Q: What does r2SCAN give for LaRhCuAl5 in Imm2?
A: The E_hull is 10 meV per atom, the E_coh is 4.55 eV atom⁻¹, the electronic DOS g(EF) is 0.32 per eV per atom, the band-structure Sommerfeld coefficient γ_band is 6.00 mJ/(mol K²) and the ρ_calc is 5.10 g/cm³.

Task: estimate the r2SCAN result for CaMg4Pd15 in P4/mmm.
Answer: E_hull 20 meV per atom, E_coh 3.99 eV atom⁻¹, electronic DOS g(EF) 0.88 per eV per atom, band-structure Sommerfeld coefficient γ_band 41.2 mJ/(mol K²) and ρ_calc 9.24 g/cm³

Task: estimate the r2SCAN result for YPtCu in Cmcm.
Answer: E_hull 41 meV per atom, E_coh 5.43 eV atom⁻¹, electronic DOS g(EF) 0.45 per eV per atom, band-structure Sommerfeld coefficient γ_band 3.18 mJ/(mol K²), ρ_calc 10.34 g/cm³ and formation energy per atom including spin-orbit coupling -0.844 eV atom⁻¹

Task: estimate the r2SCAN result for Ba3MgZn3 in Cmcm.
Answer: E_hull 38 meV per atom, E_coh 1.89 eV atom⁻¹, electronic DOS g(EF) 0.70 per eV per atom, band-structure Sommerfeld coefficient γ_band 11.48 mJ/(mol K²) and ρ_calc 4.51 g/cm³

Task: estimate the r2SCAN result for CaSc3Zr2N6 in C2/m.
Answer: E_hull 52 meV per atom, E_coh 6.50 eV atom⁻¹, electronic DOS g(EF) 0.14 per eV per atom, band-structure Sommerfeld coefficient γ_band 4.0 mJ/(mol K²) and ρ_calc 5.07 g/cm³

Q: What does r2SCAN give for Ba2Ni3Ge2 in Pmma?
A: The E_hull is 93 meV per atom, the E_coh is 4.06 eV atom⁻¹, the electronic DOS g(EF) is 0.61 per eV per atom, the band-structure Sommerfeld coefficient γ_band is 10.08 mJ/(mol K²) and the ρ_calc is 6.63 g/cm³.

Task: estimate the r2SCAN result for Ca2ZnN in Cmcm.
Answer: E_hull 62 meV per atom, E_coh 3.27 eV atom⁻¹, electronic DOS g(EF) 0.35 per eV per atom, band-structure Sommerfeld coefficient γ_band 3.28 mJ/(mol K²) and ρ_calc 3.25 g/cm³

Task: estimate the r2SCAN result for La3Pt3In8 in C2/m.
Answer: E_hull 59 meV per atom, E_coh 4.19 eV atom⁻¹, electronic DOS g(EF) 0.40 per eV per atom, band-structure Sommerfeld coefficient γ_band 13.3 mJ/(mol K²), ρ_calc 9.57 g/cm³ and formation energy per atom including spin-orbit coupling -0.747 eV atom⁻¹

Q: What does r2SCAN give for SrNiCuZn in R3m?
A: The E_hull is 1 meV per atom, the E_coh is 3.12 eV atom⁻¹, the electronic DOS g(EF) is 0.45 per eV per atom, the band-structure Sommerfeld coefficient γ_band is 4.24 mJ/(mol K²) and the ρ_calc is 5.75 g/cm³.

Q: What does r2SCAN give for Sr2YPd4Ga3 in P-4m2?
A: The E_hull is 57 meV per atom, the E_coh is 4.02 eV atom⁻¹, the electronic DOS g(EF) is 0.58 per eV per atom, the band-structure Sommerfeld coefficient γ_band is 13.8 mJ/(mol K²) and the ρ_calc is 6.95 g/cm³.

Task: estimate the r2SCAN result for Mg3Ir2ZnSi2 in P3m1.
Answer: E_hull 8 meV per atom, E_coh 4.38 eV atom⁻¹, electronic DOS g(EF) 0.17 per eV per atom, band-structure Sommerfeld coefficient γ_band 3.12 mJ/(mol K²), ρ_calc 7.49 g/cm³ and formation energy per atom including spin-orbit coupling -0.598 eV atom⁻¹

Q: What does r2SCAN give for CaPtBi in Pnma?
A: The E_hull is 0.0 meV per atom, the E_coh is 4.22 eV atom⁻¹, the electronic DOS g(EF) is 0.41 per eV per atom, the band-structure Sommerfeld coefficient γ_band is 2.88 mJ/(mol K²), the ρ_calc is 10.26 g/cm³ and the formation energy per atom including spin-orbit coupling is -0.804 eV atom⁻¹.

Task: estimate the r2SCAN result for HfIr4Al3 in P4/mmm.
Answer: E_hull 27 meV per atom, E_coh 6.73 eV atom⁻¹, electronic DOS g(EF) 0.26 per eV per atom, band-structure Sommerfeld coefficient γ_band 4.80 mJ/(mol K²), ρ_calc 14.71 g/cm³ and formation energy per atom including spin-orbit coupling -1.009 eV atom⁻¹

Q: What does r2SCAN give for Hf2MnCo2Al5 in P4/mbm?
A: The E_hull is 51 meV per atom, the E_coh is 4.79 eV atom⁻¹, the electronic DOS g(EF) is 0.44 per eV per atom, the band-structure Sommerfeld coefficient γ_band is 10.3 mJ/(mol K²), the ρ_calc is 7.27 g/cm³ and the formation energy per atom including spin-orbit coupling is -0.459 eV atom⁻¹.

Task: estimate the r2SCAN result for Pr5Zr3Ni16As12 in P-62m.
Answer: E_hull 0.0 meV per atom, electronic DOS g(EF) 0.50 per eV per atom, band-structure Sommerfeld coefficient γ_band 42.5 mJ/(mol K²) and ρ_calc 8.24 g/cm³

Task: estimate the r2SCAN result for Au in R-3m.
Answer: E_hull 0.0 meV per atom, E_coh 3.42 eV atom⁻¹, electronic DOS g(EF) 0.27 per eV per atom, band-structure Sommerfeld coefficient γ_band 0.63 mJ/(mol K²) and ρ_calc 18.64 g/cm³
In experiments on Au (Fm-3m), the Sommerfeld coefficient is 0.699 mJ/(mol K²) (low-temperature calorimetry). In experiments on Au (fcc, Fm-3m), the cohesive energy is 3.81 eV per atom and the density is 19.28 g/cm³ (293 K, X-ray diffraction).